Q: What does phonons alone in PBEsol, with the spins held in order, at 300 K give for o-triiron boride?
A: The mean free path of conduction electrons at 300 K limited by lattice vibrations alone is 2.2 nm and the ρ$_{ph}$(300 K) is 97.70 uOhm cm.